DFT results

When Cl6 Hg1 Li1 Np1 (space group P312) is calculated with r2SCAN+rVV10, the effective mass of conduction electrons within the a–b plane is 0.93 m_e and the effective mass of electrons along the crystallographic c axis is 0.72 m_e. We ran r2SCAN+rVV10 on I3 In1 Na1 Rb1 (space group P21/m) and found that its computed band gap is 2.1 eV. When K2CeO3 (space group C2/m) is calculated with r2SCAN meta-GGA, the mean Bader charge on potassium atoms is 0.81 e, the mean Bader charge on cerium atoms is 2.27 e and the mean Bader charge on oxygen atoms is -1.30 e. We ran r2SCAN+rVV10 on Bi6 In5 (space group Immm) and found that its unscreened free-carrier plasma energy ħω_p is 5.26 eV, its lowest of the three principal unscreened plasma energies is 4.81 eV, its lowest bulk plasmon energy is 12.47 eV, its localized surface plasmon resonance quality factor −ε_1/ε_2 at 633 nm is 0.75, its solar absorptance of an opaque sample is 23 % and its luminous transmittance of a 10 nm thick film is 13 %. We ran r2SCAN meta-GGA on Co1 Mn1 P2 (space group Pmc21) and found that its bulk elastic modulus is 164 GPa. When ordered Cd0.75Zn0.25Se (space group P3m1) is calculated with r2SCAN meta-GGA, the density is 5.464 g/cc, the average nearest-neighbor distance is 2.578 Å, the lattice parameter along the a axis is 4.244 Å, the lattice parameter c is 14.00 Å and the avg. NN distance at the Se site (4 neighbors) is 2.609 Å. We ran r2SCAN meta-GGA on F3 La1 (space group P-3c1) and found that its E_f is -4.5 eV/atom. Experimentally, it has a formation enthalpy of -1732 kJ/mol. We ran HSE06 hybrid DFT on N on O's site in wolframite-type GaTaO4 (space group P2/c) (site 4g at 0.27 0.39 0.42) and found that its ε(+3/+2) − E_v is 1.23 eV, its E_c − ε(+3/+2) is 3.96 eV, its ε(0/−1) − E_v is 2.26 eV and its E_c − ε(0/−1) is 2.93 eV. We ran r2SCAN+U on F6 Mg1 Mn4 O4 (space group P1) and found that its n-type DOS effective mass is 8.0 m_e, its N_c at 300 K is 5.7e+20 cm^-3, its energy of the next same-spin conduction band above the lowest conduction band is 0.65 eV, its energy of the opposite-spin conduction band minimum above the CBM is 0.02 eV, its hole mass is 15 m_e and its m_dh* is 14 m_e. When Ca1 Rh1 Sn1 (space group P4/nmm) is calculated with r2SCAN meta-GGA, the reflectance (λ = 450 nm) is 45 %, the reflectance (λ = 550 nm) is 47 %, the reflectance (λ = 633 nm) is 51 % and the reflectance (λ = 650 nm) is 52 %. We ran r2SCAN+rVV10 on Bi2 Cs1 Na1 Rb4 (space group P-6m2) and found that its color coordinate L* is 62, its CIELAB red-green coordinate a* is 8, its b* value is 2 and its chroma C* is 8. When Ge1 S2 Sr1 (space group C2/m) is calculated with r2SCAN+rVV10, the energy above the convex hull is 100 meV atom⁻¹, the cohesion energy is 4.39 eV/atom and the density is 3.28 g/cc. When Mo1 W1 Zr1 (space group Imma) is calculated with r2SCAN meta-GGA, the plasma energy is 4.88 eV, the r.m.s. Fermi speed is 6.05 ×10⁵ m/s, the product of resistivity and mean free path is 13.4 ×10⁻¹⁶ Ω m², the lowest Drude plasma frequency is 4.80 eV, the maximum plasma frequency is 4.96 eV and the resistivity × MFP along the best axis is 12.9 ×10⁻¹⁶ Ω m². When the (0001) surface of CsYSc2Te4 (space group R-3m) is calculated with r2SCAN meta-GGA, the E_vac − E_F is 1.7 eV. We ran r2SCAN meta-GGA on CaLaIrO6 (space group P-31c) and found that its occupation n_2p per O atom is 4.8 and its mean energy of the filled oxygen 2p states measured from the Fermi level is -2.64 eV. We ran HSE06+SOC on Ge1 O1 Sr3 (space group Imma) and found that its intrinsic σ/τ along the a axis at 300 K is 1.6e-05 ×10¹⁸ per Ω m s, its intrinsic σ/τ along the a axis at 600 K is 0.013 ×10¹⁸ per Ω m s, its intrinsic σ/τ along the a axis at 900 K is 0.16 ×10¹⁸ per Ω m s, its intrinsic σ/τ along b at 300 K is 1.4e-05 ×10¹⁸ per Ω m s, its intrinsic σ/τ along b at 600 K is 0.012 ×10¹⁸ per Ω m s and its intrinsic σ/τ along b at 900 K is 0.15 ×10¹⁸ per Ω m s. When Al-Y-Si-O glass (cation ratio Al:Y:Si = 55:31:14) is calculated with r2SCAN+rVV10 (remark: a learned potential made the glass), the density is 3.751 g/cc, the modulus of elasticity is 115.781 GPa, the average cation CN is 4.996, the mean bond length is 1.981 Å and the per-atom formation energy is -3.400 eV/atom. We ran r2SCAN+U+rVV10 on BaMnBr5 (space group C2/c) and found that its E_f is -1.6 eV/atom. We ran r2SCAN meta-GGA on Zn2Ge2AsP3 (space group C2) and found that its V_zz(Zn) is 1.53 ×10²¹ V/m², its EFG asymmetry parameter η at the Zn site is 0.17, its modulus of the zinc nuclear quadrupole coupling e²Qq/h is 4.50 MHz, its highest NQR transition frequency for Zn is 1.34 MHz, its V_zz(Ge) is -0.36 ×10²¹ V/m² and its EFG asymmetry parameter η at the Ge site is 0.48. We ran r2SCAN meta-GGA on Ca1 Cd1 Pt1 (space group Pnma) and found that its real permittivity ε′ at 633 nm is -4.4 and its ε_2 at 633 nm is 16. When Al5 B1 O9 (space group Cmc21) (temperature: 300) is calculated with Boltzmann equation in PET-MAD, on a structure that the potential relaxed and DFT didn't, the mean phonon thermal conductivity κ_ph at 300 K from the Peierls-Boltzmann equation with a learned interatomic potential is 8.89 W/(m·K), the phonon thermal conductivity in the direction of highest conductivity at 300 K from Boltzmann transport calculations with an ML potential is 10.49 W/(m·K), the lattice thermal conductivity along the least conductive direction at 300 K (BTE, machine-learned potential) is 7.28 W/(m·K), the lattice thermal conductivity anisotropy ratio κ_max/κ_min at 300 K (BTE, machine-learned potential) is 1.44, the MLIP-BTE average κ_lat at 300 K with no isotope scattering is 8.91 W/(m·K) and the average phonon linewidth as a percentage of frequency at 300 K from a BTE calculation with a machine learning potential (MLP) is 1.16 %. When it is measured, the thermal conductivity is 4.96 W/(m K) (ceramic, 298 K, 99% dense). We ran HSE06 hybrid DFT on Al2 As5 B1 Ga1 In1 (space group Cm) ((001) in-plane biaxial strain of +1%) and found that its computed band gap is 1.3 eV. When vanadium at the Si position adjacent to a vacancy on the C sublattice in 4H-SiC is calculated with r2SCAN meta-GGA, the ΔE relative to the closest pair (lowest found, q = +1, d = 3.61 Å) is 1.88 eV and the ΔE relative to the closest pair (lowest found, q = +1, d = 3.62 Å) is 1.83 eV. When Ca2 Cr1 O6 Ta1 (space group P21/m) is calculated with r2SCAN+U, the elastic tensor component C11 is 294 GPa, the elastic tensor component C12 is 102 GPa, the elastic tensor component C13 is 136 GPa, the elastic tensor component C22 is 350 GPa, the elastic tensor component C23 is 103 GPa and the elastic tensor component C33 is 306 GPa. When N at the S position in Cd1 S2 Se2 Zn3 (space group P-4m2) (1 out of 8) is calculated with DFT (PBEsol), the substitutional energy is 3.2 eV. We ran r2SCAN meta-GGA on O12 S3 Sc2 (01-12) (space group R-3c) (top layer O, then SO2, from the bulk band edges) and found that its VBM depth below vacuum is 8.7 eV. We ran r2SCAN+rVV10 on P4/mbm Nb3B2(100) on C2/c Y2SiO5(10-1), fit 2 (remark: this method failed a lab check: work of separation) and found that its work of separation W_sep is 1.86 J/m2. When Au1 La2 Rh1 (space group R3m) is calculated with HSE06 hybrid DFT, the average volume per atom is 28 Å³/atom. When Mg at the Cu position in Cu3 La3 Sb4 (space group I-43d) (at the allowed chemical potentials that minimize its formation energy) is calculated with r2SCAN with HSE06 band edges, the E_f(q = +1, E_F = E_VBM) is 1.02 eV and the E_f(q = 0, E_F = E_VBM) is 1.55 eV. We ran r2SCAN meta-GGA on Au1 Si2 Ti2 (space group P4/mbm) and found that its imaginary part of the interband dielectric function at 0.5 eV is 41, its imaginary part of the interband dielectric function at 0.75 eV is 32, its imaginary part of the interband dielectric function at 1 eV is 28, its imaginary part of the interband dielectric function at 1.25 eV is 27, its imaginary part of the interband dielectric function at 1.5 eV is 24 and its imaginary part of the interband dielectric function at 2 eV is 22. When C2 Ta1 V2 (space group R-3m) is calculated with optPBE-vdW, the average volume per atom is 11 Å³/atom. When KSrOsO4 (space group I4mm) is calculated with r2SCAN shifted to the HSE06 gap, the index of refraction at 589 nm for light polarized perpendicular to the c-axis is 2.98 and the index of refraction for c-polarized light (589 nm) is 2.29.